r²SCAN+rVV10 gives Na$_2$MgSiS$_4$ (#121) a total magnetization per formula unit of 0.00 μB.
DFT-r2SCAN gives Sc$_8$Zr (#42) a total magnetization per formula unit of 2.41 μB.
DFT-PBE predicts that Ti$_3$Co$_3$Si$_2$Ge (#174) has a total magnetization per formula unit of 0.41 μB.
DFT-r2SCAN gives alpha-MnTe (P63/mmc) a total magnetization per formula unit of 0.00 μB.
DFT-HSE06 predicts that Na$_2$MnGe$_2$Se$_6$ (#140) (remark: in its own antiferromagnetic order) has a total magnetization per formula unit of 0.00 μB.
HISS gives VPd$_3$ (#194) (remark: doubtful: the cells may be in different spin or electronic states, so their differences needn't come from the stated change; other calculations of this phase find no net moment) a total magnetization per formula unit of 2.42 μB.
DFT-PBEsol predicts that ZrPd$_6$Au (#123) has a total magnetization per formula unit of 0.00 μB.
DFT-r2SCAN gives HfZrMn$_4$ (#160) a total magnetization per formula unit of 4.4 μB.